{"compound": "TiCl4", "space_group": "P2/c", "method": "PET-OMat-S+D3(BJ) (machine-learned potential)", "volume of the conventional unit cell [Å³]": 248.8, "number of formula units Z": 2, "volume per atom [Å³]": 24.88}
{"compound": "scheelite WSrO4", "space_group": "I4_1/a, tetragonal", "method": "PBEsol", "volume of the conventional unit cell (24 atoms) [Å³]": 347.7, "volume per atom [Å³]": 14.49}
{"compound": "monoclinic Sc2CF2", "space_group": "C2/m, monoclinic", "method": "r2SCAN", "volume of the conventional unit cell (20 atoms) [Å³]": 306.0}
{"compound": "tetragonal Nb2Si", "space_group": "I4/mcm, tetragonal", "method": "PET-OMat-S (machine-learned potential)", "volume of the conventional unit cell (Z = 4) [Å³]": 198.6}
{"compound": "wurtzite ZnO", "space_group": "P63mc", "method": "revPBE+D3(BJ)", "volume of the conventional unit cell (4 atoms) [Å³]": 48.74, "volume per atom [Å³]": 12.18}
{"compound": "tetragonal InN", "space_group": "P4_2/mnm, tetragonal", "method": "HSE06", "volume of the conventional unit cell [Å³]": 129.6, "number of atoms in the cell": 8}
{"compound": "monoclinic Cd4Se2STe", "space_group": "Pm, monoclinic", "method": "LDA", "volume of the conventional unit cell [Å³]": 219.7, "number of formula units Z": 1}
{"compound": "monoclinic NbTaN2", "space_group": "Cm, monoclinic", "method": "MACE-MPA-0 (machine-learned potential)", "volume of the conventional unit cell [Å³]": 203.9, "number of formula units Z": 4}
{"compound": "tetragonal GaKS2", "space_group": "I-42d, tetragonal", "method": "r2SCAN+rVV10", "volume of the conventional unit cell (Z = 4) [Å³]": 392.8}
{"compound": "hcp Re", "method": "PBEsol", "volume of the conventional unit cell (2 atoms) [Å³]": 29.11, "volume per atom [Å³]": 14.56}
{"compound": "tetragonal Ni14CrTa", "space_group": "P4/mmm, tetragonal", "method": "r2SCAN", "volume of the conventional unit cell [Å³]": 176.5, "number of atoms in the cell": 16}
{"compound": "CuPt-ordered Ga2PAs", "method": "r2SCAN", "volume of the conventional unit cell (hexagonal axes) [Å³]": 257.7, "number of formula units Z": 3}
{"compound": "monoclinic Ga4TeSe3", "space_group": "P2/m, monoclinic", "method": "PBE+D3(BJ)", "volume of the conventional unit cell [Å³]": 416.0, "number of formula units Z": 2}
{"compound": "tetragonal Nb3V", "space_group": "P4/mmm, tetragonal", "method": "MS2", "volume of the conventional unit cell (Z = 1) [Å³]": 67.78}
{"compound": "monoclinic PbIBr", "space_group": "P2_1/m, monoclinic", "method": "r2SCAN+rVV10", "volume of the conventional unit cell [Å³]": 218.5, "number of formula units Z": 2}
{"compound": "rock-salt LaTe", "space_group": "Fm-3m, cubic", "method": "MS2", "volume of the conventional unit cell [Å³]": 265.6, "number of formula units Z": 4}